compound & space group & system & functional & m*_DOS,e (HSE06) [m₀] \\
\hline
InGe2Se & P3m1 & carriers: electrons & HSE06 with spin-orbit coupling where it matters, at 300 K & 0.07 \\
Sr4Ga6O13 & Iba2 & - & HSE06 with spin-orbit coupling where it matters, at 300 K & 0.32 \\
AgAlSnSe4 & I-4 & - & HSE06 with spin-orbit coupling where it matters, at 300 K & 0.22 \\